Calculations on Zn2FeTa2O8 (space group C2/c) with r²SCAN+U yield a paramagnetic Curie–Weiss temperature of -2.7 K.
Calculations on NiIr2Cu (space group C2/m) with r²SCAN yield a paramagnetic Curie–Weiss temperature of 275 K.
With r²SCAN, we obtain for VIr4Ga3 (space group I4/mmm) a paramagnetic Curie–Weiss temperature of 39 K.
Calculations on Y2Ir2O7 (space group Fd-3m) with r²SCAN yield a paramagnetic Curie–Weiss temperature of 222 K. In experiments on Y2Ir2O7 (Fd-3m), the Curie-Weiss temperature is -386 K (pyrochlore, polycrystal, modified Curie-Weiss fit).
With r²SCAN, we obtain for ZrCoGa (space group P-62m) a paramagnetic Curie–Weiss temperature of 96 K.
With r²SCAN, we obtain for MgMn2Se3 (space group Immm) a paramagnetic Curie–Weiss temperature of -263 K.
With r²SCAN+U, we obtain for EuAl (space group Pmmn) a paramagnetic Curie–Weiss temperature of 191 K and a total magnon bandwidth W_mag of 25 meV.
With r²SCAN, we obtain for HfTi6Sn (space group Amm2) a paramagnetic Curie–Weiss temperature of 412 K.